DFT results

We ran r2SCAN meta-GGA on orthorhombic CrCuHfS4 [Imma] and found that its field gradient Vzz (Cu) is -2.15 ×10²¹ V/m², its field gradient's asymmetry (Cu) is 0.77, its quadrupole coupling size (Cu) is 11.5 MHz, its highest NQR line (Cu) is 6.27 MHz, its field gradient Vzz (Cr) is -1.16 ×10²¹ V/m² and its field gradient's asymmetry (Cr) is 0.71.
We ran r2SCAN meta-GGA on hexagonal Ni3Ti [P6_3/mmc] and found that its plasma frequency is 2.25 eV, its rms Fermi velocity is 2.51 ×10⁵ m/s, its resistivity times mean free path is 36.5 ×10⁻¹⁶ Ω m², its lowest plasma frequency is 2.07 eV, its highest plasma frequency is 2.57 eV and its resistivity times mean free path along best axis is 21.7 ×10⁻¹⁶ Ω m².
We ran r²SCAN with HSE06 band edges on N on P's site in PdP2 [C2/c] (in the growth that favours it most) and found that its formation energy with Fermi level at valence band top (charge 0) is 2.14 eV.
When a substitutional As impurity paired with a substitutional N impurity in diamond cubic silicon [Fd-3m] is calculated with r2SCAN meta-GGA, the binding energy (positive if they attract) (As_Si(+1) + N_Si(-1) → As_Si–N_Si(0)) is 1.53 eV.
We ran r²SCAN+rVV10 on Ba4HfS6 [R-3c] and found that its highest phonon frequency is 328 cm-1, its mean phonon frequency is 158 cm-1, its Debye temperature of the mean phonon frequency is 303 K, its widest phonon gap is 24 cm-1, its zero point energy is 29.4 meV/atom and its isochoric specific heat at 298 K is 0.281 J/(g K).
We ran r2SCAN meta-GGA on a random alloy of Cu2Zn0.5Co0.5GeS4 [I-42m] and found that its energy of formation is -0.51 eV per atom.
When rhombohedral S3SeY8 [R-3m] is calculated with r²SCAN+rVV10 (remark: metallic, and in good metals electrons carry most of the heat), the bulk over shear modulus is 2.30, the longitudinal sound speed is 4.65 km/s, the transverse sound speed is 2.44 km/s, the mean sound speed is 2.73 km/s, the Debye temperature is 273 K and the minimum lattice thermal conductivity is 0.60 W/(m K).
When C18H16MnN5O4 [P-1] is calculated with r²SCAN+rVV10, the field gradient Vzz (Mn) is -2.18 ×10²¹ V/m², the field gradient's asymmetry (Mn) is 0.93, the quadrupole coupling size (Mn) is 17.4 MHz and the highest NQR line (Mn) is 4.66 MHz.
We ran r²SCAN+rVV10 on 71.7SiO2·21.4TiO2·7Li2O glass (remark: a learned potential made the glass) and found that its Cahill-Pohl minimum thermal conductivity at 300 K is 1.0 W/(m K), its Cahill-Pohl minimum thermal conductivity at high temperature is 1.1 W/(m K), its longitudinal speed of sound is 5.33 km/s and its transverse speed of sound is 3.20 km/s.
We ran r²SCAN + SOC on cubic perovskite F3HgRb [Pm-3m] (remark: The undoped crystal's own electrons and holes change the coefficient by 10 μV/K or more up to 10¹⁸ per cm³ at 900 K, and the second set's often at heavier doping and lower temperature too. Those values hang on the gap, and on giving electrons and holes the same relaxation time. r2SCAN usually makes a gap too narrow. HSE06 gives these bands a gap of 2.21 eV) and found that its undoped Seebeck coefficient (600 K) is -287 μV/K and its undoped Seebeck coefficient (900 K) is -181 μV/K.
When cubic lithium tetraselenophosphate (Li3PSe4) [P-43m] is calculated with DFT-LDA, the elastic constant C44 is 2.06 GPa, the Poisson's ratio (Hill average) is 0.322, the longitudinal speed of sound in a polycrystal is 2.371 km/s, the transverse speed of sound in a polycrystal is 1.216 km/s and the elastic Debye temperature is 133.2 K.
When cubic O6RaRbWY [F-43m] (temperature: 300) is calculated with r2SCAN meta-GGA, the lattice thermal conductivity along c at 300 K by the Boltzmann equation in r2SCAN is 5.02 W/(m K).
We ran r2SCAN meta-GGA on triclinic Nd2O9Zr3 [P-1] and found that its volume is 13.3 Å³ per atom.
When tetragonal BaCa2NiSr [P4/mmm] is calculated with r2SCAN meta-GGA, the net moment is 0.10 μB per atom.
When rhombohedral Co3Fe(11-20) [R-3m] (4.9 Å film) is calculated with SevenNet-0 (machine-learned potential), the surface energy is 2.25 J/m².
When rhombohedral Bi2Se6Sn3 [R-3m] is calculated with HSE06 hybrid DFT, the calculated band gap is 0.47 eV.
When trigonal FeLaO6Po [P-31c] is calculated with r²SCAN+U shifted to the HSE06 gap, the onset of direct absorption at 1 per μm is 2.94 eV, the calculated onset above band gap is 0.21 eV, the onset of direct absorption at 10 per μm is 3.88 eV, the direct absorption at 589 nm is 0.00 per μm and the efficiency of an ideal solar cell 0.5 μm thick by direct absorption is 4.3 %.
When triclinic Bi6CaO20V4 [P-1] is calculated with HSE06 hybrid DFT, the Young's modulus in HSE06 is 63 GPa, the shear modulus is 26 GPa, the bulk modulus is 34 GPa, the shear modulus of the softest plane and direction is 8.3 GPa and the least Poisson's ratio over all directions is -0.517.
We ran r2SCAN meta-GGA on orthorhombic InMgScZn [Pmmm] and found that its energy of formation is -0.33 eV per atom.
When PdF3 [P321] (at 300 K) is calculated with r2SCAN meta-GGA, the cubic forces at classical thermal displacements percent of harmonic is 22, the four phonon percent of heat carrying phonons scattering is 16 and the tunnelling percent of conductivity is 26.
When orthorhombic AgIn2NaTe4 [Amm2] is calculated with HSE06 hybrid DFT (remark: doubtful: it includes the strain energy of another functional's geometry), the energy relative to the I-42m order is 7.744 meV/atom.
When Be in an interstitial position in orthorhombic Al2N3Y [Cmc2_1] is calculated with the study of a defect (r²SCAN, against HSE06's band edges), the defect's formation energy in mid-gap, under the growth that favours it is 0.64 eV and the interstitial's formation energy in mid-gap, from its element is 0.51 eV.
When cubic Ca6O8Ta [Fm-3m] is calculated with r2SCAN meta-GGA, the interband ε2 (0.5 eV) is 0.43, the interband ε2 (0.75 eV) is 0.45, the interband ε2 (1 eV) is 0.68, the interband ε2 (1.25 eV) is 0.74, the interband ε2 (1.5 eV) is 1.1 and the interband ε2 (2 eV) is 0.01.
We ran r²SCAN+rVV10 on a (-111)-oriented surface of fibrous red phosphorus (P) (terminated by 12 P over P) and found that its surface energy is 0.14 J/m².
When spinel mercury indium sulfide is calculated with BLYP, the energy of formation is -0.39 eV per atom.
We ran r2SCAN meta-GGA on tetragonal In3IrTi12 [P4/mmm] and found that its electrons per atom (filled shells, Ti 3d) is 2.9, its band centre from the Fermi level (filled shells, Ti 3d) is -1.50 eV, its electrons per atom (filled shells, Ir 5d) is 7.9, its band centre from the Fermi level (filled shells, Ir 5d) is -3.54 eV, its electrons per atom (filled shells, In 5s) is 1.2 and its band centre from the Fermi level (filled shells, In 5s) is -6.37 eV.
When orthorhombic CuLa3O2S3 [Pnma] is calculated with r²SCAN shifted to the HSE06 gap, the calculated onset above band gap is 0.37 eV, the onset of direct absorption at 10 per μm is 2.66 eV, the direct absorption at 589 nm is 0.78 per μm and the efficiency of an ideal solar cell 0.5 μm thick by direct absorption is 17.2 %.
When MnP-type nickel monosilicide is calculated with r2SCAN meta-GGA, the mean energy of a set of vacancies is 1.41 eV.
When tetragonal BiNSr4Te [I4mm] is calculated with r²SCAN+rVV10, the mean Bader basin volume (Sr) is 20.7 Å³, the mean Bader basin volume (Bi) is 60.8 Å³, the mean Bader basin volume (N) is 20.6 Å³ and the mean Bader basin volume (Te) is 55.4 Å³.
When tetragonal Cu2La4O [I4/mmm] is calculated with r2SCAN meta-GGA, the colour CIELAB (L*) is 79, the colour CIELAB (a*) is -3, the colour CIELAB (b*) is 6 and the colour CIELAB (C*) is 7.
When orthorhombic Ni2NpO8Pt [Cmmm] is calculated with r²SCAN+U, the calculated band gap with spin-orbit coupling is 0.00 eV.
We ran HSE06 hybrid DFT on monoclinic FeMn5Pt6 [C2/m] (remark: not the ground state; doubtful: it includes the strain energy of another functional's geometry) and found that its energy of formation is -0.54 eV per atom.